DFT results

r²SCAN gives InAl2N3 [P-3m1] (-0.8% uniaxial strain along [11-20]) an energy relative to the unstrained structure of 0.842 meV per atom and a uniaxial stress (+ tensile, − compressive) of -3.289 GPa.
HSE gives V3Cu2 [I4/mmm] (at 6 GPa) a lowest q = 0 optical phonon frequency ν_opt (minus sign if imaginary) of 128.3 cm^-1.
revPBE predicts that EuKSiS4 [#4] has an a-axis length of 6.725 Å, a b-axis lattice constant of 6.867 Å, a c of 8.949 Å and a unit-cell angle β of 106.44 deg.
r²SCAN predicts that MoNb2TaTi [#11] has a Re(ε) at 633 nm of -3.6 and an imaginary part of the dielectric constant at a wavelength of 633 nm of 21.